DFT results

Ga4Al2P5As [Pmm2] by PET-OMAD-S (machine-learned potential) → cell volume (12 atoms) 247.6 Å³, volume per atom 20.63 Å³
Bi2Ge4O11 [P42/m] by r2SCAN → cell volume V 611.0 Å³, number of atoms in the cell 34
In2Al5As7 [I-4m2, #119] by PET-MAD-S 1.6 (machine-learned potential) → volume of the conventional unit cell (Z = 2) 682.8 Å³
In [Cmcm] by GAM (remark: doubtful: it relaxed to a cell whose proportions differ from the given one's by over 8%) → unit-cell volume (4 atoms) 110.4 Å³, volume per atom 27.60 Å³
Ba2SmInSe5 [Cmc21] by BEEF-vdW → volume of the unit cell 1146 Å³, number of formula units Z 4, volume per atom 31.84 Å³
MoIrGa [F-43m, #216] by r2SCAN+rVV10 → cell volume (12 atoms) 203.4 Å³
B2 MgAu [Pm-3m, #221] by PBEsol → conventional cell volume (Z = 1) 34.67 Å³
CaNi2PtAl2 [Cmmm, #65] by MACE-MPA-0 (machine-learned potential) → cell volume V (12 atoms) 194.1 Å³
InAlSb2 [P3m1, #156] by HSE06 → unit-cell volume 128.2 Å³, number of formula units Z 1
MgY4In3 [I4/mmm, #139] by PET-MAD-S 1.6 (machine-learned potential) → conventional cell volume 426.0 Å³, number of formula units Z 2
cubic GaN by PBEsol → cell volume 90.89 Å³, number of formula units Z 4, volume per atom 11.36 Å³
SrAu2GeS4 [I222, #23] by r2SCAN+rVV10 → unit cell volume (Z = 2) 377.8 Å³
Pt5NiP [P4/mmm, #123] by PET-OMat-S (machine-learned potential) → unit cell volume 105.2 Å³, number of atoms in the cell 7
ordered LaAl1.5Ga0.5 [Pmm2, #25] by r2SCAN → volume of the unit cell (6 atoms) 151.4 Å³
ZrNi2Cu3 [Cmmm, #65] by r2SCAN → unit cell volume (Z = 2) 157.3 Å³, volume per atom 13.11 Å³
CdAs2 [I4122] by PBEsol → volume of the conventional unit cell (Z = 4) 294.1 Å³
Pt3Ni2Au [P4/mmm, #123] by HISS (remark: doubtful) → unit cell volume 87.01 Å³, number of atoms in the cell 6
RbK2Tl3Cl6 [C2/m, #12] by r2SCAN+rVV10 → unit cell volume 769.9 Å³, number of formula units Z 2
ordered W0.25Mo0.75S2 [Pmm2, #25] by r2SCAN+D3(BJ) → unit cell volume (12 atoms) 214.7 Å³, volume per atom 17.89 Å³
La3Pd7Ge4 [C2/m, #12] by r2SCAN → cell volume V 537.9 Å³, number of formula units Z 2
SrHfN2 [P4/nmm, #129] by r2SCANh → volume of the conventional unit cell 133.0 Å³, number of atoms in the cell 8
Sn5C [Fmmm, #69] by PBEsol → cell volume V 1428 Å³, number of atoms in the cell 48
Cu3MoAsSe3 [I-43m, #217] by r2SCAN → conventional cell volume 1394 Å³, number of formula units Z 8
V4CrMn [P4/mmm, #123] by r2SCAN → unit-cell volume (Z = 1) 74.02 Å³